First-principles data

At the r²SCAN level, Co$_{2}$IrPt [R-3m] shows an enthalpy of formation of 0.00 eV/atom.
According to r²SCAN, Pd$_{2}$AuZn$_{3}$ [P4/mmm] has an intraband plasma frequency of 7.26 eV, a square root of the mean-square Fermi velocity of 10.4 ×10⁵ m/s, a ρ$_{0}$ × λ of 10.4 ×10⁻¹⁶ Ω m², a minimum unscreened plasma frequency of 6.87 eV, a largest intraband plasma frequency of 7.99 eV and a resistivity × MFP along the best axis of 9.56 ×10⁻¹⁶ Ω m².
At the r2SCAN+rVV10 level, CoNi$_{3}$ [R-3m] (+2.4% (0001) biaxial strain) shows a net spin moment of 1.01 Bohr magnetons per atom. In the lab, unstrained CoNi3 (Fm-3m) shows a saturation moment per atom of 0.9 μB (extrapolated to 0 K and infinite field, magnetic induction).
According to HSE06, TlNiAlF$_{6}$ [P312] (+1.2% (0001) biaxial strain) has a strain perpendicular to the (0001) plane of -1.188 %.
According to r2SCAN+rVV10 with HSE06 band edges, V$_\text{As}$ in CsCdAsSe$_{3}$ [P2$_{1}$/c] (under the most favorable growth conditions for the defect) (remark: further charges may be stable) has a defect formation energy at mid-gap of 0.88 eV.
At the PET-OMAD-S (machine-learned potential) level, GaBP$_{2}$ [P-4m2] shows a c$_{44}$ of 86.47 GPa, a Voigt-Reuss-Hill Poisson ratio ν$_{VRH}$ of 0.244, a calculated Vickers hardness (empirical relation) of 10.70 GPa, a polycrystalline longitudinal elastic wave velocity v$_{l}$ of 7.384 km s⁻¹, a S-wave velocity of the polycrystalline material of 4.297 km s⁻¹ and a Debye temperature from elastic wave velocities of 570.3 K.
According to r2SCAN with HSE06 band edges, Ti$_{2}$Pd$_{3}$ on top of α-Ga$_{2}$O$_{3}$(0001) (remark: this method failed its lab check) has a Schottky barrier Φ$_{n}$ of 0.33 eV and a Schottky barrier Φ$_{p}$ of 4.29 eV.
According to r2SCAN + spin-orbit coupling, NaPdPS$_{4}$ [I4/mcm] (remark: The undoped crystal's own electrons and holes change the coefficient by 10 μV/K or more up to 10¹⁸ per cm³ at 900 K, and the second set's often at heavier doping and lower temperature too. Those values hang on the gap, and on giving electrons and holes the same relaxation time. r2SCAN usually makes a gap too narrow. HSE06 gives these bands a gap of 2.25 eV) has an undoped Seebeck coefficient at 900 K in the density-of-states scattering model of -482 μV/K.
At the r2SCAN+rVV10 level, Y3C2 [R-3m] shows a calculated bandgap energy of 0.00 eV.
According to r²SCAN, WNbGeSi3 [P4/mmm] has a resistivity ρ at 300 K of 17.6 μΩ cm.
According to LDA, Pb$_{3}$ZnS$_{2}$Se$_{2}$ [R3m] (constrained to the Pb$_{3}$CdS$_{2}$Se$_{2}$ lattice) (remark: without LO-TO splitting) has a top zone-centre optical mode of 227 cm^-1.
According to r²SCAN, Ca$_{2}$RuGa$_{6}$ [P-3m1] has a per-atom electron population of the occupied Ru(4d) states of 7.6, a band center ε_4d − E$_{F}$ of occupied Ru states of -2.02 eV, a per-atom electron population of the occupied Ga(4s) states of 1.2, a band center ε_4s − E$_{F}$ of occupied Ga states of -6.24 eV, a per-atom electron population of the occupied Ga(4p) states of 2.2 and a band center ε_4p − E$_{F}$ of occupied Ga states of -3.24 eV.
At the HSE06 level, MgFeAl$_{6}$Si$_{2}$O$_{12}$(BO$_{3}$)$_{2}$ [Pmc2$_{1}$] shows a calculated E$_{g}$ (direct) of 3.88 eV.
According to r2SCAN+rVV10, a CaMg$_{2}$N$_{2}$(0001)/MgF$_{2}$(100) stack, fit 2 has an interfacial work of separation of 0.638 J/m², a shortest film–substrate distance of 2.02 Å and a potential step due to the interface dipole of -0.842 eV.
At the r²SCAN level, Sr2AlNbO6 [Fm-3m] shows a Fröhlich coupling constant α for electrons of 2.93, an e⁻ polaron binding energy of 235 meV, a conduction-band polaron mass of 2.3 m_e, a dimensionless Fröhlich hole–phonon coupling constant of 3.36, a hole-polaron binding energy E$_{b}$ of 271 meV and a hole-polaron mass m$_{pol}$ of 4.0 m_e.
According to r2SCAN+rVV10, La$_{2}$SnI$_{2}$ [P-3m1] has a formation energy relative to the convex hull of 0.0 meV atom⁻¹, a cohesive energy per atom of 4.39 eV/atom, a D$_{calc}$ of 5.36 g/cm³ and an E$_{form}$ (SOC) of -1.414 eV/atom.
According to r2SCAN+rVV10, C6H3O3NI2 [P-1] has a formation energy relative to the convex hull of 482 meV atom⁻¹, a cohesive energy per atom of 4.72 eV/atom, a D$_{calc}$ of 3.08 g/cm³ and an E$_{form}$ (SOC) of -0.085 eV/atom.
At the r²SCAN level, ZrGa$_{3}$Al$_{2}$ [Cmmm] shows an imaginary dielectric function ε$_{2}$ (interband only) at 3 eV of 28 and an imaginary dielectric function ε$_{2}$ (interband only) at 5 eV of 8.1.
At the r2SCAN with hybrid band edges level, the interface between AlTaO$_{4}$ and InP (remark: a learned potential made the glass; this method failed its lab check) shows a ΔE$_{c}$ (insulator relative to the semiconductor) of 2.459 eV and a ΔE$_{v}$ (hole barrier) of 2.573 eV.
At the r²SCAN level, Zn$_{3}$In$_{2}$Te$_{6}$ [R3] shows an ordinary refractive index of 2.903 and an index of refraction for c-polarized light of 2.884.
According to r²SCAN, CaCoOS [P6$_{3}$mc] has a conduction-band density-of-states effective mass of 5.8 m_e, an effective conduction band density of states (300 K) of 3.5e+20 cm⁻³, an E(next same-spin CB) − E(lowest CB) of 0.00 eV, an effective hole mass of 6.1 m_e, an effective hole mass for density of states calculations of 9.6 m_e and an effective density of states for holes at T = 300 K of 7.5e+20 cm⁻³.
According to HSE06, CsNa$_{4}$Hg$_{3}$F$_{12}$ [Im-3] has a calculated E$_{g}$ (one spin channel) of 4.46 eV.
At the r2SCAN+rVV10 level, (CS$_{2}$)(S$_{12}$) [R-3m] shows an enthalpy of formation of 0.07 eV/atom.
According to r²SCAN, Mg4VO5 [I4/m] has a T$_{ord}$ (mean field) of 192 K, a Curie–Weiss temperature of -209 K, a magnon bandwidth of 35 meV and a maximum magnon velocity v$_{max}$ of 22 km s⁻¹.